r²SCAN predicts that RhRu5Sc6 [#71] has an intraband plasma frequency of 6.25 eV, an RMS Fermi velocity of 6.49 ×10⁵ m/s, a ρ·λ of 8.85 ×10⁻¹⁶ Ω m², a lowest Drude plasma frequency of 5.82 eV, a plasma frequency along the direction where it is highest of 6.92 eV and a resistivity–mean free path product along the best axis of 7.41 ×10⁻¹⁶ Ω m².
r²SCAN predicts that Sn4AlZn3Ba2 [#115] has an intraband plasma frequency of 4.27 eV, an RMS Fermi velocity of 9.07 ×10⁵ m/s, a ρ·λ of 28.8 ×10⁻¹⁶ Ω m², a lowest Drude plasma frequency of 0.83 eV, a plasma frequency along the direction where it is highest of 5.19 eV and a resistivity–mean free path product along the best axis of 19.6 ×10⁻¹⁶ Ω m².
r²SCAN predicts that Sn2GeAsP2 [#42] has an intraband plasma frequency of 6.82 eV, an RMS Fermi velocity of 12.5 ×10⁵ m/s, a ρ·λ of 13.9 ×10⁻¹⁶ Ω m², a lowest Drude plasma frequency of 2.66 eV, a plasma frequency along the direction where it is highest of 8.14 eV and a resistivity–mean free path product along the best axis of 9.73 ×10⁻¹⁶ Ω m².
r²SCAN predicts that ZrScLa2P4 [#10] has an intraband plasma frequency of 3.83 eV, an RMS Fermi velocity of 7.51 ×10⁵ m/s, a ρ·λ of 25.4 ×10⁻¹⁶ Ω m², a lowest Drude plasma frequency of 3.73 eV, a plasma frequency along the direction where it is highest of 3.92 eV and a resistivity–mean free path product along the best axis of 24.7 ×10⁻¹⁶ Ω m².
r²SCAN predicts that PdYSi2 [#62] has an intraband plasma frequency of 3.47 eV, an RMS Fermi velocity of 5.23 ×10⁵ m/s, a ρ·λ of 22.6 ×10⁻¹⁶ Ω m², a lowest Drude plasma frequency of 2.96 eV, a plasma frequency along the direction where it is highest of 3.95 eV and a resistivity–mean free path product along the best axis of 18.3 ×10⁻¹⁶ Ω m².
r²SCAN predicts that Pt3PdBa4 [#25] has an intraband plasma frequency of 0.93 eV, an RMS Fermi velocity of 3.73 ×10⁵ m/s, a ρ·λ of 230 ×10⁻¹⁶ Ω m², a lowest Drude plasma frequency of 0.73 eV, a plasma frequency along the direction where it is highest of 1.19 eV and a resistivity–mean free path product along the best axis of 151 ×10⁻¹⁶ Ω m².
r²SCAN predicts that InPd8Nb2 [#12] has an intraband plasma frequency of 2.77 eV, an RMS Fermi velocity of 2.88 ×10⁵ m/s, a ρ·λ of 20.4 ×10⁻¹⁶ Ω m², a lowest Drude plasma frequency of 2.39 eV, a plasma frequency along the direction where it is highest of 2.95 eV and a resistivity–mean free path product along the best axis of 18.2 ×10⁻¹⁶ Ω m².
r²SCAN predicts that OsZrSi [#62] has an intraband plasma frequency of 0.94 eV, an RMS Fermi velocity of 2.21 ×10⁵ m/s, a ρ·λ of 144 ×10⁻¹⁶ Ω m², a lowest Drude plasma frequency of 0.79 eV, a plasma frequency along the direction where it is highest of 1.16 eV and a resistivity–mean free path product along the best axis of 132 ×10⁻¹⁶ Ω m².
r²SCAN gives Rh5Mg2B4 [#69] an intraband plasma frequency of 3.67 eV, an RMS Fermi velocity of 4.10 ×10⁵ m/s, a ρ·λ of 17.0 ×10⁻¹⁶ Ω m², a lowest Drude plasma frequency of 3.04 eV, a plasma frequency along the direction where it is highest of 4.37 eV and a resistivity–mean free path product along the best axis of 13.2 ×10⁻¹⁶ Ω m².
r²SCAN predicts that NbSc5C4 [#12] has an intraband plasma frequency of 1.95 eV, an RMS Fermi velocity of 2.59 ×10⁵ m/s, a ρ·λ of 37.9 ×10⁻¹⁶ Ω m², a lowest Drude plasma frequency of 1.49 eV, a plasma frequency along the direction where it is highest of 2.30 eV and a resistivity–mean free path product along the best axis of 28.1 ×10⁻¹⁶ Ω m².
r²SCAN predicts that Ir6Rh5V [#71] has an intraband plasma frequency of 5.08 eV, an RMS Fermi velocity of 3.74 ×10⁵ m/s, a ρ·λ of 7.88 ×10⁻¹⁶ Ω m², a lowest Drude plasma frequency of 4.57 eV, a plasma frequency along the direction where it is highest of 5.41 eV and a resistivity–mean free path product along the best axis of 6.97 ×10⁻¹⁶ Ω m².
r²SCAN gives In2Pd6P [#189] an intraband plasma frequency of 4.59 eV, an RMS Fermi velocity of 6.23 ×10⁵ m/s, a ρ·λ of 15.3 ×10⁻¹⁶ Ω m², a lowest Drude plasma frequency of 4.18 eV, a plasma frequency along the direction where it is highest of 5.32 eV and a resistivity–mean free path product along the best axis of 11.5 ×10⁻¹⁶ Ω m².
r²SCAN predicts that La4Ge2As [#122] has an intraband plasma frequency of 1.61 eV, an RMS Fermi velocity of 1.79 ×10⁵ m/s, a ρ·λ of 38.6 ×10⁻¹⁶ Ω m², a lowest Drude plasma frequency of 1.53 eV, a plasma frequency along the direction where it is highest of 1.65 eV and a resistivity–mean free path product along the best axis of 37.6 ×10⁻¹⁶ Ω m².
r²SCAN gives In3Zr2Y4N3 [#15] an intraband plasma frequency of 3.33 eV, an RMS Fermi velocity of 4.28 ×10⁵ m/s, a ρ·λ of 21.8 ×10⁻¹⁶ Ω m², a lowest Drude plasma frequency of 1.13 eV, a plasma frequency along the direction where it is highest of 4.01 eV and a resistivity–mean free path product along the best axis of 15.4 ×10⁻¹⁶ Ω m².
r²SCAN predicts that GaPd9La2 [#65] has an intraband plasma frequency of 3.52 eV, an RMS Fermi velocity of 4.59 ×10⁵ m/s, a ρ·λ of 19.3 ×10⁻¹⁶ Ω m², a lowest Drude plasma frequency of 2.98 eV, a plasma frequency along the direction where it is highest of 4.12 eV and a resistivity–mean free path product along the best axis of 14.3 ×10⁻¹⁶ Ω m².
r²SCAN gives Pd2Ca2P [#71] an intraband plasma frequency of 3.70 eV, an RMS Fermi velocity of 7.27 ×10⁵ m/s, a ρ·λ of 27.8 ×10⁻¹⁶ Ω m², a lowest Drude plasma frequency of 0.34 eV, a plasma frequency along the direction where it is highest of 6.10 eV and a resistivity–mean free path product along the best axis of 10.7 ×10⁻¹⁶ Ω m².
r²SCAN+rVV10 gives In2MgCuTe4 [#121] an intraband plasma frequency of 2.77 eV, an RMS Fermi velocity of 5.23 ×10⁵ m/s, a ρ·λ of 34.7 ×10⁻¹⁶ Ω m², a lowest Drude plasma frequency of 2.31 eV, a plasma frequency along the direction where it is highest of 2.98 eV and a resistivity–mean free path product along the best axis of 31.0 ×10⁻¹⁶ Ω m².
r²SCAN predicts that BaCa2Mg2Sn2 [R-3m] has an intraband plasma frequency of 1.98 eV, an RMS Fermi velocity of 4.95 ×10⁵ m/s, a ρ·λ of 64.5 ×10⁻¹⁶ Ω m², a lowest Drude plasma frequency of 1.65 eV, a plasma frequency along the direction where it is highest of 2.13 eV and a resistivity–mean free path product along the best axis of 59.1 ×10⁻¹⁶ Ω m².
r²SCAN predicts that Ga6FeLa2 [#225] has an intraband plasma frequency of 4.12 eV, an RMS Fermi velocity of 6.40 ×10⁵ m/s, a ρ·λ of 20.2 ×10⁻¹⁶ Ω m² and a current spin polarization of 5 %.
r²SCAN+rVV10 predicts that Ba2Ge2Bi [#65] has an intraband plasma frequency of 3.12 eV, an RMS Fermi velocity of 5.22 ×10⁵ m/s, a ρ·λ of 30.0 ×10⁻¹⁶ Ω m², a lowest Drude plasma frequency of 2.86 eV, a plasma frequency along the direction where it is highest of 3.28 eV and a resistivity–mean free path product along the best axis of 23.4 ×10⁻¹⁶ Ω m².
r²SCAN predicts that TaMnRu2 [P4/mmm] has an intraband plasma frequency of 3.19 eV, an RMS Fermi velocity of 3.65 ×10⁵ m/s, a ρ·λ of 20.1 ×10⁻¹⁶ Ω m², a lowest Drude plasma frequency of 3.13 eV, a plasma frequency along the direction where it is highest of 3.30 eV and a resistivity–mean free path product along the best axis of 19.6 ×10⁻¹⁶ Ω m².
r²SCAN gives CrMoV2 [#216] an intraband plasma frequency of 7.12 eV, an RMS Fermi velocity of 5.23 ×10⁵ m/s and a ρ·λ of 5.85 ×10⁻¹⁶ Ω m².
r²SCAN predicts that Zn2TiSc [#123] has an intraband plasma frequency of 3.17 eV, an RMS Fermi velocity of 3.75 ×10⁵ m/s, a ρ·λ of 19.6 ×10⁻¹⁶ Ω m², a lowest Drude plasma frequency of 2.71 eV, a plasma frequency along the direction where it is highest of 3.37 eV and a resistivity–mean free path product along the best axis of 17.9 ×10⁻¹⁶ Ω m².
r²SCAN predicts that FeMnTi2 [#123] has an intraband plasma frequency of 4.98 eV, an RMS Fermi velocity of 3.98 ×10⁵ m/s, a ρ·λ of 8.82 ×10⁻¹⁶ Ω m², a lowest Drude plasma frequency of 4.87 eV, a plasma frequency along the direction where it is highest of 5.18 eV and a resistivity–mean free path product along the best axis of 8.68 ×10⁻¹⁶ Ω m².